First-principles data

## Ga2MgO6Sn [R3], hole carriers
HSE06 + spin-orbit coupling results
Seebeck coefficient (1e+18 cm⁻³ doping, 900 K): 875 μV/K
Seebeck coefficient (1e+19 cm⁻³ doping, 900 K): 677 μV/K
Seebeck coefficient (1e+20 cm⁻³ doping, 900 K): 479 μV/K
Seebeck coefficient (1e+21 cm⁻³ doping, 900 K): 283 μV/K

## Cs5Nb2S4Cl9 [Immm], holes
HSE06 + spin-orbit coupling results
Seebeck coefficient (1e+18 cm⁻³ doping, 900 K): 698 μV/K
Seebeck coefficient (1e+19 cm⁻³ doping, 900 K): 500 μV/K
Seebeck coefficient (1e+20 cm⁻³ doping, 900 K): 299 μV/K
Seebeck coefficient (1e+21 cm⁻³ doping, 900 K): 76 μV/K

## Ag2In2SiS6 [Cc], holes
HSE06 + spin-orbit coupling results
Seebeck coefficient (1e+18 cm⁻³ doping, 900 K): 743 μV/K
Seebeck coefficient (1e+19 cm⁻³ doping, 900 K): 545 μV/K
Seebeck coefficient (1e+20 cm⁻³ doping, 900 K): 350 μV/K
Seebeck coefficient (1e+21 cm⁻³ doping, 900 K): 172 μV/K

## orthorhombic zirconium(IV) molybdate, electron transport
HSE06 + spin-orbit coupling results
Seebeck coefficient (1e+18 cm⁻³ doping, 900 K): -642 μV/K
Seebeck coefficient (1e+19 cm⁻³ doping, 900 K): -444 μV/K
Seebeck coefficient (1e+20 cm⁻³ doping, 900 K): -252 μV/K
Seebeck coefficient (1e+21 cm⁻³ doping, 900 K): -102 μV/K

## AgNbO8P2 [C2/m], hole carriers
HSE06 + spin-orbit coupling results
remark: The holes are so heavy that they may hop rather than move in bands, which the calculation assumes
Seebeck coefficient (1e+18 cm⁻³ doping, 900 K): 815 μV/K
Seebeck coefficient (1e+19 cm⁻³ doping, 900 K): 616 μV/K
Seebeck coefficient (1e+20 cm⁻³ doping, 900 K): 418 μV/K
Seebeck coefficient (1e+21 cm⁻³ doping, 900 K): 214 μV/K

## CaO10S3 [P21/c], hole carriers
r2SCAN + spin-orbit coupling results
remark: The holes are so heavy that they may hop rather than move in bands, which the calculation assumes
Seebeck coefficient (1e+18 cm⁻³ doping, 900 K): 786 μV/K
Seebeck coefficient (1e+19 cm⁻³ doping, 900 K): 588 μV/K
Seebeck coefficient (1e+20 cm⁻³ doping, 900 K): 389 μV/K
Seebeck coefficient (1e+21 cm⁻³ doping, 900 K): 189 μV/K

## Hf3TiO8 [P-1], holes
HSE06 + spin-orbit coupling results
Seebeck coefficient (1e+18 cm⁻³ doping, 900 K): 790 μV/K
Seebeck coefficient (1e+19 cm⁻³ doping, 900 K): 591 μV/K
Seebeck coefficient (1e+20 cm⁻³ doping, 900 K): 393 μV/K
Seebeck coefficient (1e+21 cm⁻³ doping, 900 K): 196 μV/K

## calcium dioxide [Immm], hole carriers
HSE06 + spin-orbit coupling results
Seebeck coefficient (1e+18 cm⁻³ doping, 900 K): 773 μV/K
Seebeck coefficient (1e+19 cm⁻³ doping, 900 K): 575 μV/K
Seebeck coefficient (1e+20 cm⁻³ doping, 900 K): 378 μV/K
Seebeck coefficient (1e+21 cm⁻³ doping, 900 K): 198 μV/K

## famatinite-type Cu3SbSe4, electron transport
r2SCAN + spin-orbit coupling results
remark: The undoped crystal's own electrons and holes change the coefficient by 10 μV/K or more up to 10²¹ per cm³ at 300 K, up to 10²¹ at 600 K and up to 10²¹ at 900 K, and the second set's often at heavier doping and lower temperature too. Those values, of which some even have their sign reversed, hang on the overlap, and on giving electrons and holes the same relaxation time. r2SCAN can close a real gap. HSE06 gives these bands no gap
Seebeck coefficient (1e+18 cm⁻³ doping, 900 K): 44 μV/K
Seebeck coefficient (1e+19 cm⁻³ doping, 900 K): 44 μV/K
Seebeck coefficient (1e+20 cm⁻³ doping, 900 K): 42 μV/K
Seebeck coefficient (1e+21 cm⁻³ doping, 900 K): 14 μV/K

## Ag2GeSSe2 [Cmc21], hole carriers
HSE06 + spin-orbit coupling results
Seebeck coefficient (1e+18 cm⁻³ doping, 900 K): 652 μV/K
Seebeck coefficient (1e+19 cm⁻³ doping, 900 K): 479 μV/K
Seebeck coefficient (1e+20 cm⁻³ doping, 900 K): 287 μV/K
Seebeck coefficient (1e+21 cm⁻³ doping, 900 K): 138 μV/K

## AgBaFTe [P4/nmm], hole carriers
r2SCAN + spin-orbit coupling results
Seebeck coefficient (1e+18 cm⁻³ doping, 900 K): 614 μV/K
Seebeck coefficient (1e+19 cm⁻³ doping, 900 K): 416 μV/K
Seebeck coefficient (1e+20 cm⁻³ doping, 900 K): 224 μV/K
Seebeck coefficient (1e+21 cm⁻³ doping, 900 K): 91 μV/K

## MgP2Sr2 [Cmc21], hole carriers
r2SCAN + spin-orbit coupling results
Seebeck coefficient (1e+18 cm⁻³ doping, 900 K): 702 μV/K
Seebeck coefficient (1e+19 cm⁻³ doping, 900 K): 504 μV/K
Seebeck coefficient (1e+20 cm⁻³ doping, 900 K): 312 μV/K
Seebeck coefficient (1e+21 cm⁻³ doping, 900 K): 145 μV/K

## N12P6SZn4 [I-43m], electron transport
r2SCAN + spin-orbit coupling results
Seebeck coefficient (1e+18 cm⁻³ doping, 900 K): -644 μV/K
Seebeck coefficient (1e+19 cm⁻³ doping, 900 K): -447 μV/K
Seebeck coefficient (1e+20 cm⁻³ doping, 900 K): -260 μV/K
Seebeck coefficient (1e+21 cm⁻³ doping, 900 K): -132 μV/K

## CsNaO3Ti [Cmcm], electron transport
r2SCAN + spin-orbit coupling results
Seebeck coefficient (1e+18 cm⁻³ doping, 900 K): -744 μV/K
Seebeck coefficient (1e+19 cm⁻³ doping, 900 K): -546 μV/K
Seebeck coefficient (1e+20 cm⁻³ doping, 900 K): -348 μV/K
Seebeck coefficient (1e+21 cm⁻³ doping, 900 K): -157 μV/K

## Mo2S6W [P3m1], hole carriers
r2SCAN + spin-orbit coupling results
remark: The undoped crystal's own electrons and holes change the coefficient by 10 μV/K or more up to 10¹⁸ per cm³ at 900 K, and the second set's often at heavier doping and lower temperature too. Those values hang on the gap, and on giving electrons and holes the same relaxation time. r2SCAN usually makes a gap too narrow. HSE06 gives these bands a gap of 1.45 eV
Seebeck coefficient (1e+18 cm⁻³ doping, 900 K): 514 μV/K
Seebeck coefficient (1e+19 cm⁻³ doping, 900 K): 410 μV/K
Seebeck coefficient (1e+20 cm⁻³ doping, 900 K): 223 μV/K
Seebeck coefficient (1e+21 cm⁻³ doping, 900 K): 83 μV/K

## β-gallium monosulfide, electron transport
r2SCAN + spin-orbit coupling results
Seebeck coefficient (1e+18 cm⁻³ doping, 900 K): -698 μV/K
Seebeck coefficient (1e+19 cm⁻³ doping, 900 K): -500 μV/K
Seebeck coefficient (1e+20 cm⁻³ doping, 900 K): -304 μV/K
Seebeck coefficient (1e+21 cm⁻³ doping, 900 K): -133 μV/K

## AsMgPSn [Cc], hole carriers
r2SCAN + spin-orbit coupling results
Seebeck coefficient (1e+18 cm⁻³ doping, 900 K): 691 μV/K
Seebeck coefficient (1e+19 cm⁻³ doping, 900 K): 494 μV/K
Seebeck coefficient (1e+20 cm⁻³ doping, 900 K): 304 μV/K
Seebeck coefficient (1e+21 cm⁻³ doping, 900 K): 142 μV/K

## alpha-zinc aluminum sulfide, hole carriers
HSE06 + spin-orbit coupling results
Seebeck coefficient (1e+18 cm⁻³ doping, 900 K): 786 μV/K
Seebeck coefficient (1e+19 cm⁻³ doping, 900 K): 588 μV/K
Seebeck coefficient (1e+20 cm⁻³ doping, 900 K): 389 μV/K
Seebeck coefficient (1e+21 cm⁻³ doping, 900 K): 192 μV/K

## α-trisilicon tetranitride, hole carriers
r2SCAN + spin-orbit coupling results
Seebeck coefficient (1e+18 cm⁻³ doping, 900 K): 721 μV/K
Seebeck coefficient (1e+19 cm⁻³ doping, 900 K): 522 μV/K
Seebeck coefficient (1e+20 cm⁻³ doping, 900 K): 322 μV/K
Seebeck coefficient (1e+21 cm⁻³ doping, 900 K): 112 μV/K

## Se4SnSr3 [P4/mmm], hole carriers
r2SCAN + spin-orbit coupling results
remark: The undoped crystal's own electrons and holes change the coefficient by 10 μV/K or more up to 10¹⁸ per cm³ at 900 K, and the second set's often at heavier doping and lower temperature too. Those values hang on the gap, and on giving electrons and holes the same relaxation time. r2SCAN usually makes a gap too narrow. HSE06 gives these bands a gap of 0.96 eV
Seebeck coefficient (1e+18 cm⁻³ doping, 900 K): 352 μV/K
Seebeck coefficient (1e+19 cm⁻³ doping, 900 K): 318 μV/K
Seebeck coefficient (1e+20 cm⁻³ doping, 900 K): 134 μV/K

## HfS4Sr2 [Pbam], hole carriers
HSE06 + spin-orbit coupling results
Seebeck coefficient (1e+18 cm⁻³ doping, 900 K): 650 μV/K
Seebeck coefficient (1e+19 cm⁻³ doping, 900 K): 452 μV/K
Seebeck coefficient (1e+20 cm⁻³ doping, 900 K): 264 μV/K
Seebeck coefficient (1e+21 cm⁻³ doping, 900 K): 114 μV/K

## Ba2HfSe4 [I4/mmm], holes
r2SCAN + spin-orbit coupling results
remark: The undoped crystal's own electrons and holes change the coefficient by 10 μV/K or more up to 10¹⁸ per cm³ at 600 K and up to 10¹⁹ at 900 K, and the second set's often at heavier doping and lower temperature too. Those values, of which some even have their sign reversed, hang on the gap, and on giving electrons and holes the same relaxation time. r2SCAN usually makes a gap too narrow. HSE06 gives these bands a gap of 1.12 eV
Seebeck coefficient (1e+18 cm⁻³ doping, 900 K): -183 μV/K
Seebeck coefficient (1e+19 cm⁻³ doping, 900 K): 463 μV/K
Seebeck coefficient (1e+20 cm⁻³ doping, 900 K): 361 μV/K
Seebeck coefficient (1e+21 cm⁻³ doping, 900 K): 174 μV/K

## As2O6S [P21212], electron transport
HSE06 + spin-orbit coupling results
Seebeck coefficient (1e+18 cm⁻³ doping, 900 K): -812 μV/K
Seebeck coefficient (1e+19 cm⁻³ doping, 900 K): -614 μV/K
Seebeck coefficient (1e+20 cm⁻³ doping, 900 K): -416 μV/K
Seebeck coefficient (1e+21 cm⁻³ doping, 900 K): -225 μV/K

## hexagonal GaTe [P63/mmc], holes
r2SCAN + spin-orbit coupling results
remark: The undoped crystal's own electrons and holes change the coefficient by 10 μV/K or more up to 10¹⁸ per cm³ at 600 K and up to 10¹⁹ at 900 K, and the second set's often at heavier doping and lower temperature too. Those values hang on the gap, and on giving electrons and holes the same relaxation time. r2SCAN usually makes a gap too narrow. HSE06 gives these bands a gap of 0.78 eV
Seebeck coefficient (1e+19 cm⁻³ doping, 900 K): 250 μV/K
Seebeck coefficient (1e+20 cm⁻³ doping, 900 K): 136 μV/K

## Ba5Se4Te [Immm], electron transport
HSE06 + spin-orbit coupling results
Seebeck coefficient (1e+18 cm⁻³ doping, 900 K): -636 μV/K
Seebeck coefficient (1e+19 cm⁻³ doping, 900 K): -438 μV/K
Seebeck coefficient (1e+20 cm⁻³ doping, 900 K): -246 μV/K
Seebeck coefficient (1e+21 cm⁻³ doping, 900 K): -88 μV/K

## Ba5BiO2Sb [P4/mmm], electron transport
r2SCAN + spin-orbit coupling results
remark: The undoped crystal's own electrons and holes change the coefficient by 10 μV/K or more up to 10¹⁸ per cm³ at 600 K and up to 10¹⁹ at 900 K, and the second set's often at heavier doping and lower temperature too. Those values hang on the gap, and on giving electrons and holes the same relaxation time. r2SCAN usually makes a gap too narrow. HSE06 gives these bands a gap of 0.52 eV
Seebeck coefficient (1e+18 cm⁻³ doping, 900 K): -86 μV/K
Seebeck coefficient (1e+19 cm⁻³ doping, 900 K): -235 μV/K
Seebeck coefficient (1e+20 cm⁻³ doping, 900 K): -134 μV/K

## AlB2-type TiB2 [P6/mmm], holes
r2SCAN + spin-orbit coupling results
remark: The undoped crystal's own electrons and holes change the coefficient by 10 μV/K or more up to 10²¹ per cm³ at 300 K, up to 10²¹ at 600 K and up to 10²¹ at 900 K, and the second set's often at heavier doping and lower temperature too. Those values, of which some even have their sign reversed, hang on the overlap, and on giving electrons and holes the same relaxation time. r2SCAN can close a real gap
Seebeck coefficient (1e+18 cm⁻³ doping, 900 K): -46 μV/K
Seebeck coefficient (1e+19 cm⁻³ doping, 900 K): -46 μV/K
Seebeck coefficient (1e+20 cm⁻³ doping, 900 K): -46 μV/K
Seebeck coefficient (1e+21 cm⁻³ doping, 900 K): -40 μV/K

## ErK3O8V2 [P-3m1], hole carriers
r2SCAN + spin-orbit coupling results
Seebeck coefficient (1e+18 cm⁻³ doping, 900 K): 854 μV/K
Seebeck coefficient (1e+19 cm⁻³ doping, 900 K): 655 μV/K
Seebeck coefficient (1e+20 cm⁻³ doping, 900 K): 457 μV/K
Seebeck coefficient (1e+21 cm⁻³ doping, 900 K): 259 μV/K

## Ca3MgSe4 [P4/mmm], hole carriers
r2SCAN + spin-orbit coupling results
Seebeck coefficient (1e+18 cm⁻³ doping, 900 K): 639 μV/K
Seebeck coefficient (1e+19 cm⁻³ doping, 900 K): 441 μV/K
Seebeck coefficient (1e+20 cm⁻³ doping, 900 K): 248 μV/K
Seebeck coefficient (1e+21 cm⁻³ doping, 900 K): 95 μV/K

## C6H10N3O6PZn [P-1], holes
HSE06 + spin-orbit coupling results
remark: The holes are so heavy that they may hop rather than move in bands, which the calculation assumes
Seebeck coefficient (1e+18 cm⁻³ doping, 900 K): 766 μV/K
Seebeck coefficient (1e+19 cm⁻³ doping, 900 K): 568 μV/K
Seebeck coefficient (1e+20 cm⁻³ doping, 900 K): 368 μV/K
Seebeck coefficient (1e+21 cm⁻³ doping, 900 K): 162 μV/K

## lead disulfide [Pa-3], hole carriers
HSE06 + spin-orbit coupling results
Seebeck coefficient (1e+18 cm⁻³ doping, 900 K): 547 μV/K
Seebeck coefficient (1e+19 cm⁻³ doping, 900 K): 366 μV/K
Seebeck coefficient (1e+20 cm⁻³ doping, 900 K): 186 μV/K
Seebeck coefficient (1e+21 cm⁻³ doping, 900 K): 70 μV/K

## Mg8N6Zn [P63/mcm], electron transport
HSE06 + spin-orbit coupling results
Seebeck coefficient (1e+18 cm⁻³ doping, 900 K): -434 μV/K
Seebeck coefficient (1e+19 cm⁻³ doping, 900 K): -242 μV/K
Seebeck coefficient (1e+20 cm⁻³ doping, 900 K): -89 μV/K